r²SCAN+U+rVV10 run on MnLiSi2O6 in C2/c finished: ΔEf = -2.72 eV per atom
r²SCAN+rVV10 run on RhSb (rhodium antimonide) in P63/mmc finished: ΔEf = -0.52 eV per atom
vdW-DF3-opt2 run on CuPO4 in C2/c finished: ΔEf = -1.53 eV per atom
r²SCAN+rVV10 run on Na4HgAs2 (sodium mercury arsenide) in P63/mmc finished: ΔEf = -0.48 eV per atom
r2SCAN run on intermetallic Sr2Ag17 in R-3m finished: ΔEf = -0.11 eV per atom
r²SCAN+rVV10 run on intermetallic K3Au3Bi2 in C2/m finished: ΔEf = -0.37 eV per atom
PET-OMAD-S (machine-learned potential) run on TaTiWC3 (tantalum titanium tungsten carbide) in I4mm finished: ΔEf = -0.55 eV per atom
PBE run on intermetallic GdCu2 in P6/mmm finished: ΔEf = -0.24 eV per atom
r2SCAN run on intermetallic YIr2Ga3 in Cmmm finished: ΔEf = -0.65 eV per atom
r2SCAN run on alpha-ThSi2-type LaSi2 finished: ΔEf = -0.70 eV per atom [observed: formation enthalpy = -44.4 kcal/mol, or -0.642 eV/atom (298 K)]
r2SCAN run on HfTa4C5 (hafnium tantalum carbide) in R-3m finished: ΔEf = -0.76 eV per atom
r2SCAN run on ScRuH (scandium ruthenium hydride) in Pmma finished: ΔEf = -0.62 eV per atom
r²SCAN+D4 run on LuCuSe2 in P2/m finished: ΔEf = -1.35 eV per atom
r2SCAN run on Hf2ZrTiCu4Si8 in I4mm (remark: doubtful: it includes the strain energy of another functional's geometry) finished: ΔEf = -0.46 eV per atom
r2SCAN run on Be7P2Se4 in P-4m2 finished: ΔEf = -0.70 eV per atom
r2SCAN run on CaNiO3 (calcium nickel oxide) in R-3c finished: ΔEf = -1.81 eV per atom